## orthorhombic AuGaLa$_{2}$Te$_{5}$ in Cmc2$_{1}$
r2SCAN+rVV10 results
stiffness coefficient c$_{11}$: 100 GPa
stiffness coefficient c$_{12}$: 38.7 GPa
stiffness coefficient c$_{13}$: 33.9 GPa
stiffness coefficient c$_{22}$: 56.9 GPa
stiffness coefficient c$_{23}$: 21.6 GPa
stiffness coefficient c$_{33}$: 70.5 GPa

## orthorhombic AlNb$_{6}$Ta in Cmmm
DFT (r2SCAN) results
stiffness coefficient c$_{11}$: 227 GPa
stiffness coefficient c$_{12}$: 144 GPa
stiffness coefficient c$_{13}$: 137 GPa
stiffness coefficient c$_{22}$: 238 GPa
stiffness coefficient c$_{23}$: 132 GPa
stiffness coefficient c$_{33}$: 248 GPa

## trigonal BaSi$_{2}$SrZn$_{2}$ in P$\bar{3}$m1
DFT (r2SCAN) results
interband part of Im ε(ω) at a photon energy of 0.5 eV: 10
interband part of Im ε(ω) at a photon energy of 0.75 eV: 10
interband part of Im ε(ω) at a photon energy of 1 eV: 7.0
interband part of Im ε(ω) at a photon energy of 1.25 eV: 11
interband part of Im ε(ω) at a photon energy of 1.5 eV: 18
interband part of Im ε(ω) at a photon energy of 2 eV: 15

## R$\bar{3}$m Bi$_{2}$Se$_{3}$(0001)/Pnnm FeP$_{2}$(010) junction
r2SCAN+rVV10 results
work of interfacial separation: 0.55 J m-2
closest atomic contact across the interface: 2.29 angstrom
interfacial dipole energy: -0.17 eV

## trigonal Ba$_{2}$CaH$_{6}$ in P$\bar{3}$m1
hybrid DFT (HSE06) results
calculated VBM–CBM gap: 3.05 eV

## tetragonal AgCa$_{2}$Ga$_{2}$ in P4/mbm
DFT (r2SCAN) results
L* value: 84
color coordinate a*: 2
CIELAB b* (+ yellow, − blue): 3
C* (CIELAB color): 4

## triclinic C$_{16}$H$_{13}$NO$_{3}$S in P$\bar{1}$
r2SCAN+rVV10 results
C 2p PDOS per atom integrated over occupied states: 2.8
occupied C 2p band center relative to the valence band maximum: -4.57 eV
H 1s PDOS per atom integrated over occupied states: 0.7
occupied H 1s band center relative to the valence band maximum: -5.40 eV
O 2p PDOS per atom integrated over occupied states: 4.7
occupied O 2p band center relative to the valence band maximum: -3.96 eV

## monoclinic AsBa$_{4}$BiCd$_{2}$Sb$_{2}$ in Pm
DFT (PBEsol) results
remark: without LO-TO splitting
maximum zone-center phonon frequency (no LO-TO splitting): 164 1/cm

## tetragonal Ga$_{2}$SeSi (1 1 0) in I$\bar{4}$2d, 8.0 Å thick layer
hybrid DFT (HSE06) results
E$_{vac}$ − E$_{CBM}$: 3.90 eV

## tetragonal CuHf$_{2}$Si$_{2}$ (3 1 0) in P4/mbm
DFT (r2SCAN) results
surface formation energy: 1.78 J m-2

## cubic Cr$_{4}$CuNiSe$_{8}$ (1 1 1) in F$\bar{4}$3m, top layer Cu, then 4 Se
DFT (r2SCAN) results
vacuum work function: 5.89 eV

## hexagonal In$_{3}$Sc$_{3}$Si$_{2}$Zn in P$\bar{6}$2m
PET-OMAD-S (machine-learned potential) results
average volume per atom: 19.2 A^3/atom

## cubic Cu$_{4}$MgZr in F$\bar{4}$3m
DFT (PBEsol) results
calculated VBM–CBM gap: 0.00 eV

## Ba6Ru3O14 in P3
DFT (r2SCAN) results
crystallographic density D$_{x}$: 5.43 g/cm³

## orthorhombic CdMgTe$_{5}$Zn$_{3}$ in Imm2
PET-MAD-S 1.6 (machine-learned potential) results
average volume per atom: 30.8 A^3/atom

## BaAu2SnSe4 in I222
r2SCAN0 results
calculated lowest direct band-gap energy E$_{dir}$: 2.393 eV

## Hf3Pd3Al2 in P63/mcm
DFT (r2SCAN) results
dip position in the reflection spectrum: 630 nm
R at the reflectance dip: 51 %

## FeSi-type CrSi, u: 8.3, j: 0.7, double counting: fixed, bands: r2scan, kelvin: 600
r2SCAN+DMFT at 600 K with U = 8.3 eV, J = 0.7 eV and a fixed double counting results
proportion of states on the magnetic ions at the poorer edge of the DMFT band gap, defined as 0 if the gap is absent or set by a broad band: 0.00 %

## YScCu10 in Pmmm
DFT (r2SCAN) results
R(450 nm): 51 %
R(550 nm): 58 %
R(633 nm): 62 %
R(650 nm): 63 %

## orthorhombic Au$_{4}$Ga$_{3}$Sn in Pmm2
DFT (r2SCAN) results
average volume per atom: 19.0 A^3/atom

## Mo3Ge2Si4 in Fmmm
DFT (r2SCAN) results
bulk modulus: 204 GPa

## tetragonal Fe$_{2}$IrPd in P4/mmm
DFT (r2SCAN) results
stiffness coefficient c$_{11}$: 351 GPa
stiffness coefficient c$_{12}$: 76.6 GPa
stiffness coefficient c$_{13}$: 182 GPa
stiffness coefficient c$_{33}$: 276 GPa
stiffness coefficient c$_{44}$: 129 GPa
stiffness coefficient c$_{66}$: 70.9 GPa

## 1T-S$_{2}$Zr, $\mathrm{Zr_{i}}$, at the chemical potential limit most favorable to the defect
r2SCAN+rVV10 with HSE06 band edges results
remark: further charges may be stable
defect formation energy E^f for a mid-gap Fermi level: -2.19 eV

## monoclinic I$_{5}$VY in C2/m
r2SCAN+U+rVV10 results
average volume per atom: 36.9 A^3/atom

## orthorhombic InNi$_{2}$Sc$_{2}$ in Cmmm
DFT (r2SCAN) results
stiffness coefficient c$_{44}$: 43.4 GPa
stiffness coefficient c$_{55}$: 57.8 GPa
stiffness coefficient c$_{66}$: 62.2 GPa

## Ta2NbN3 in Ima2
DFT (PBEsol) results
calculated VBM–CBM gap: 0.00 eV

## tetragonal Ba$_{2}$In$_{4}$Pd$_{3}$Rh in P$\bar{4}$m2
DFT (r2SCAN) results
R(450 nm): 48 %
R(550 nm): 61 %
R(633 nm): 63 %
R(650 nm): 64 %

## cubic CdGd$_{4}$Ru in F$\bar{4}$3m
DFT (r2SCAN) results
electron count per formula unit in the interstitial region: 0.04

## tetragonal Co$_{4}$Ge$_{7}$Ti$_{4}$ in I4/mmm
DFT (r2SCAN) results
⟨ε$_{2}$^inter⟩ (800–2500 nm): 38

## half-Heusler PtSbSc
DFT (r2SCAN) results
enthalpy of formation: -1.31 eV atom⁻¹

## orthorhombic CuNi$_{2}$Pt$_{2}$Ru$_{3}$ in Fmmm, +2% (001) biaxial strain
DFT (r2SCAN) results
lowest ω$_{opt}$(Γ) (< 0 if imaginary): 56.62 1/cm

## orthorhombic InIr$_{2}$Y$_{2}$ in Immm, (100)-plane biaxial strain: +3%, cell clamped out of plane
DFT (PBEsol) results
remark: without LO-TO splitting
maximum zone-center phonon frequency (no LO-TO splitting): 170 1/cm